Simulation summary

With r²SCAN, we obtain for TaNbZn2 (P4/mmm) a mean Bader charge (Ta) of 0.56 e, a mean Bader charge (Nb) of 0.58 e and a mean Bader charge (Zn) of -0.57 e.
Calculations on La3Mg3Pd2Pt (P-62m) with r²SCAN yield a mean Bader charge (La) of 1.30 e, a mean Bader charge (Mg) of 1.29 e, a mean Bader charge (Pd) of -2.18 e and a mean Bader charge (Pt) of -3.43 e.
With r²SCAN, we obtain for Hf8RhPd3 (P4/mmm) a mean Bader charge (Rh) of -1.65 e and a mean Bader charge (Pd) of -1.50 e.
Calculations on C14H10FNO2 (P21) with r²SCAN+rVV10 yield a mean Bader charge (C) of 0.19 e, a mean Bader charge (H) of 0.07 e, a mean Bader charge (O) of -0.96 e, a mean Bader charge (N) of -0.77 e and a mean Bader charge (F) of -0.70 e.
With r²SCAN, we obtain for Ga2CrV3N2 (P3m1) a mean Bader charge (V) of 1.17 e, a mean Bader charge (Cr) of 1.07 e, a mean Bader charge (Ga) of -0.62 e and a mean Bader charge (N) of -1.67 e.
Calculations on kappa-Re4Zr9B with r²SCAN yield a mean Bader charge (Zr) of 0.99 e, a mean Bader charge (Re) of -1.65 e and a mean Bader charge (B) of -2.29 e.
Calculations on ZrTi3Fe4 (P4/mmm) with r²SCAN yield a mean Bader charge (Zr) of 1.21 e, a mean Bader charge (Ti) of 1.18 e and a mean Bader charge (Fe) of -1.19 e.
With r²SCAN+U, we obtain for LiSrNiF6 (P-31c) a mean Bader charge (Li) of 0.92 e, a mean Bader charge (Sr) of 1.76 e, a mean Bader charge (Ni) of 1.90 e and a mean Bader charge (F) of -0.76 e.
With r²SCAN, we obtain for Al6AuPtLa2 (P4mm) a mean Bader charge (La) of 1.46 e, a mean Bader charge (Pt) of -3.55 e, a mean Bader charge (Au) of -3.05 e and a mean Bader charge (Al) of 0.61 e.
Calculations on Sn2BaO3 (C2/c) with r²SCAN yield a mean Bader charge (Ba) of 1.60 e, a mean Bader charge (Sn) of 1.26 e and a mean Bader charge (O) of -1.37 e.
Calculations on AgIrSr2N (P4/mmm) with r²SCAN yield a mean Bader charge (Sr) of 1.37 e, a mean Bader charge (Ir) of -0.44 e, a mean Bader charge (Ag) of -0.98 e and a mean Bader charge (N) of -1.33 e.
With r²SCAN, we obtain for Al2Pt2CoFeHf2 (P-4m2) a mean Bader charge (Hf) of 1.67 e, a mean Bader charge (Fe) of -0.61 e, a mean Bader charge (Co) of -0.61 e, a mean Bader charge (Pt) of -2.65 e and a mean Bader charge (Al) of 1.59 e.
With r²SCAN, we obtain for CuBa2PO (P21/m) a mean Bader charge (Ba) of 1.38 e, a mean Bader charge (Cu) of 0.11 e, a mean Bader charge (P) of -1.46 e and a mean Bader charge (O) of -1.40 e.
Calculations on CuNiBaSb2 (I-4m2) with r²SCAN yield a mean Bader charge (Ba) of 1.27 e, a mean Bader charge (Ni) of -0.21 e, a mean Bader charge (Cu) of -0.06 e and a mean Bader charge (Sb) of -0.50 e.
Calculations on Ru4FeSr10O20 (I4/m) with r²SCAN+U yield a mean Bader charge (Sr) of 1.60 e, a mean Bader charge (Fe) of 1.90 e, a mean Bader charge (Ru) of 1.89 e and a mean Bader charge (O) of -1.27 e.
Calculations on Sr5RhAu2 (C2/c) with r²SCAN yield a mean Bader charge (Sr) of 1.19 e, a mean Bader charge (Rh) of -2.14 e and a mean Bader charge (Au) of -1.92 e.